First-principles data

| formula | space group | theory | result |
|---|---|---|---|
| monoclinic Ni₂VTe₂Se | P2₁/m | r2SCAN+rVV10 | states at Fermi level with spin-orbit coupling 0.41 per eV per atom |
| monoclinic Ca₂Ir₂InGe₃ | Cm | r2SCAN | states at Fermi level with spin-orbit coupling 0.38 per eV per atom |
| hexagonal Sc₂PtAl₃ | P6₃/mmc | r2SCAN | states at Fermi level with spin-orbit coupling 0.62 per eV per atom; cohesive energy with spin-orbit coupling 4.88 eV/atom |
| tetragonal Ca₃ScPt₄ | P4/mmm | r2SCAN | states at Fermi level with spin-orbit coupling 0.41 per eV per atom; cohesive energy with spin-orbit coupling 4.83 eV/atom |
| tetragonal Sr₂NiPd₄Sb₃ | P4̄m2 | r2SCAN | states at Fermi level with spin-orbit coupling 0.51 per eV per atom |
| monoclinic Sc₈CuTe₃ | Pm | r2SCAN | states at Fermi level with spin-orbit coupling 0.84 per eV per atom |
| hexagonal Sc₄SbN₂S | P6̄m2 | r2SCAN | states at Fermi level with spin-orbit coupling 0.54 per eV per atom |
| monoclinic Y₃GeTe₂ | C2/c | r2SCAN+rVV10 | states at Fermi level with spin-orbit coupling 0.31 per eV per atom |
| orthorhombic HfTaMo₆ | Amm2 | r2SCAN | states at Fermi level with spin-orbit coupling 0.53 per eV per atom |
| monoclinic PdCu₂Au₂Zn₂ | C2/m | r2SCAN | states at Fermi level with spin-orbit coupling 0.29 per eV per atom |
| Ti10CrBi4Sb | I422 | r2SCAN | states at Fermi level with spin-orbit coupling 0.79 per eV per atom |
| tetragonal SrAu₄In₆ | I4̄2m | r2SCAN | states at Fermi level with spin-orbit coupling 0.40 per eV per atom |
| tetragonal Mg₂Au₂Zn | P4/mbm | r2SCAN | states at Fermi level with spin-orbit coupling 0.31 per eV per atom |
| Ti4Fe3Ir | P4/mmm | r2SCAN | states at Fermi level with spin-orbit coupling 0.46 per eV per atom; cohesive energy with spin-orbit coupling 5.28 eV/atom |
| cubic Ra₂YIrO₆ | Fm3̄m | r2SCAN | states at Fermi level with spin-orbit coupling 0.28 per eV per atom |
| cubic Pt₃Sb₂S₂ | I2₁3 | r2SCAN | states at Fermi level with spin-orbit coupling 0.21 per eV per atom |
| tetragonal BaCa₂LaPt | P4/mmm | r2SCAN | states at Fermi level with spin-orbit coupling 0.75 per eV per atom |
| orthorhombic Rh₂Sn | Pnma | r2SCAN | states at Fermi level with spin-orbit coupling 0.58 per eV per atom |
| Ti2Pt4Zn3 | C2/m | r2SCAN | states at Fermi level with spin-orbit coupling 0.40 per eV per atom; cohesive energy with spin-orbit coupling 4.58 eV/atom |
| SrAlSb | Pnma | r2SCAN+rVV10 | states at Fermi level with spin-orbit coupling 0.08 per eV per atom |
| orthorhombic Hf₂FeB₂ | Cmmm | r2SCAN | states at Fermi level with spin-orbit coupling 0.42 per eV per atom; cohesive energy with spin-orbit coupling 6.45 eV/atom |
| trigonal Ti₄SbAs₂P | P3̄m1 | r2SCAN | states at Fermi level with spin-orbit coupling 0.60 per eV per atom |
| monoclinic LaIrAl₁₁ | C2/m | r2SCAN | states at Fermi level with spin-orbit coupling 0.37 per eV per atom; cohesive energy with spin-orbit coupling 4.17 eV/atom |
| K2U2HfTe6 | C2/m | r2SCAN+rVV10 | states at Fermi level with spin-orbit coupling 0.13 per eV per atom |